Simulation summary

Sr₂LaAgSe₄ (P2/m)
functional: r²SCAN+rVV10
E above hull: 89 meV per atom
cohesive energy: 4.63 eV per atom
volumetric mass density: 5.40 g/cm³

HfTe4Cl6 (P-1)
functional: r²SCAN+rVV10
E above hull: 6 meV per atom
cohesive energy: 3.42 eV per atom
volumetric mass density: 4.46 g/cm³
SOC-corrected formation energy: -1.184 eV per atom

TlHg₅Cl₁₁ (C2/m)
functional: r²SCAN+rVV10
E above hull: 0.0 meV per atom
cohesive energy: 2.10 eV per atom
volumetric mass density: 5.85 g/cm³
SOC-corrected formation energy: -0.884 eV per atom

CsBiMgBr₆ (P312)
functional: r²SCAN+rVV10
E above hull: 43 meV per atom
cohesive energy: 2.95 eV per atom
volumetric mass density: 3.97 g/cm³
SOC-corrected formation energy: -1.343 eV per atom

Cu2Al6O5(BO3)4 (Cm)
functional: r²SCAN+U
E above hull: 8 meV per atom
volumetric mass density: 3.16 g/cm³

Li₈CuN₃ (C2/m)
functional: r2SCAN
E above hull: 0.0 meV per atom
cohesive energy: 3.01 eV per atom
volumetric mass density: 2.08 g/cm³

Ba₃V₄O₁₃ (C2/c)
functional: r2SCAN
E above hull: 2 meV per atom
cohesive energy: 6.04 eV per atom
volumetric mass density: 4.05 g/cm³

terbium metaborate (TbB₃O₆) (C2/c)
functional: r2SCAN
remark: 4f levels left out
E above hull: 25 meV per atom
volumetric mass density: 4.97 g/cm³

Rb₃Ag₂ZnF₉ (P-3m1)
functional: r2SCAN
E above hull: 9 meV per atom
cohesive energy: 3.47 eV per atom
volumetric mass density: 5.03 g/cm³

Rb2TlVOF5 (I4mm)
functional: r²SCAN+U
E above hull: 29 meV per atom
volumetric mass density: 4.84 g/cm³
SOC-corrected formation energy: -2.761 eV per atom

Sr₅Bi₂OS (P4/mmm)
functional: r²SCAN+rVV10
E above hull: 76 meV per atom
cohesive energy: 4.13 eV per atom
volumetric mass density: 5.37 g/cm³
SOC-corrected formation energy: -1.814 eV per atom

Ca₂ErPaSb₄ (P2/m)
functional: r²SCAN+rVV10
remark: 4f levels left out
E above hull: 7 meV per atom
volumetric mass density: 6.55 g/cm³
SOC-corrected formation energy: -1.094 eV per atom

CsCo2SbBr8 (R-3)
functional: r²SCAN+U+rVV10
E above hull: 66 meV per atom
volumetric mass density: 4.41 g/cm³
SOC-corrected formation energy: -0.867 eV per atom

RbNaLa2Br8 (P2/m)
functional: r²SCAN+rVV10
E above hull: 111 meV per atom
cohesive energy: 3.93 eV per atom
volumetric mass density: 3.81 g/cm³

K₂BiInO₄ (P2/m)
functional: r2SCAN
E above hull: 82 meV per atom
cohesive energy: 3.79 eV per atom
volumetric mass density: 6.05 g/cm³
SOC-corrected formation energy: -1.515 eV per atom

dicesium plutonyl tetrachloride (Cs₂PuO₂Cl₄) (C2/m)
functional: r²SCAN+U
E above hull: 0.0 meV per atom
volumetric mass density: 4.21 g/cm³

MgGe₄V₈O₁₆F₈ (P1)
functional: r²SCAN+U
E above hull: 95 meV per atom
volumetric mass density: 4.37 g/cm³

full-Heusler Fe₂HfSi
functional: r2SCAN
E above hull: 189 meV per atom
cohesive energy: 5.41 eV per atom
volumetric mass density: 10.54 g/cm³
SOC-corrected formation energy: -0.331 eV per atom

Ba₄Mn₃ZrO₁₂ (R-3m)
functional: r²SCAN+U
E above hull: 0.0 meV per atom
volumetric mass density: 6.18 g/cm³

K4Sc3PaTe8 (R-3m)
functional: r²SCAN+rVV10
E above hull: 18 meV per atom
cohesive energy: 4.09 eV per atom
volumetric mass density: 4.85 g/cm³
SOC-corrected formation energy: -1.379 eV per atom

Rb3AuGe4 (Pmmn)
functional: r2SCAN
E above hull: 0.0 meV per atom
cohesive energy: 2.96 eV per atom
volumetric mass density: 4.64 g/cm³
SOC-corrected formation energy: -0.315 eV per atom

PbHClF₂ (P2₁/m)
functional: r2SCAN
E above hull: 0.0 meV per atom
cohesive energy: 3.52 eV per atom
volumetric mass density: 6.03 g/cm³
SOC-corrected formation energy: -1.806 eV per atom

LiCrP2S6 (C2/c)
functional: r²SCAN+rVV10
E above hull: 0.0 meV per atom
cohesive energy: 3.82 eV per atom
volumetric mass density: 2.55 g/cm³

Ni₆OF₁₁ (Cm)
functional: r²SCAN+U
E above hull: 34 meV per atom
volumetric mass density: 4.81 g/cm³

K₃PO₃S (R3c)
functional: r2SCAN
E above hull: 12 meV per atom
cohesive energy: 4.29 eV per atom
volumetric mass density: 2.33 g/cm³

S2I2O11 (P21/c)
functional: r²SCAN+rVV10
E above hull: 0.0 meV per atom
cohesive energy: 3.50 eV per atom
volumetric mass density: 4.02 g/cm³
SOC-corrected formation energy: -0.800 eV per atom

Ca3C3S (Cm)
functional: r2SCAN
E above hull: 79 meV per atom
cohesive energy: 5.40 eV per atom
volumetric mass density: 2.56 g/cm³

Ca₃Co₂H₁₂ (P-3m1)
functional: r2SCAN
E above hull: 0.0 meV per atom
cohesive energy: 3.07 eV per atom
volumetric mass density: 2.69 g/cm³

indium(II) telluride (InTe) (C2/m)
functional: r²SCAN+rVV10
E above hull: 31 meV per atom
cohesive energy: 2.98 eV per atom
volumetric mass density: 6.25 g/cm³
SOC-corrected formation energy: -0.404 eV per atom
experimental value: InTe (I4/mcm): formation enthalpy = -17.2 kcal/mol (298 K); InTe (tetragonal, I4/mcm): density = 6.29 g/cm³

RbAu₄TlP₂ (I-4)
functional: r²SCAN+rVV10
E above hull: 107 meV per atom
cohesive energy: 3.35 eV per atom
volumetric mass density: 8.30 g/cm³
SOC-corrected formation energy: -0.142 eV per atom

CoIn₂Se₄ (I-4)
functional: r²SCAN+rVV10
E above hull: 0.0 meV per atom
cohesive energy: 3.58 eV per atom
volumetric mass density: 5.42 g/cm³

PtN₂S₂ (C2/m)
functional: r²SCAN+rVV10
E above hull: 20 meV per atom
cohesive energy: 4.64 eV per atom
volumetric mass density: 4.81 g/cm³
SOC-corrected formation energy: -0.267 eV per atom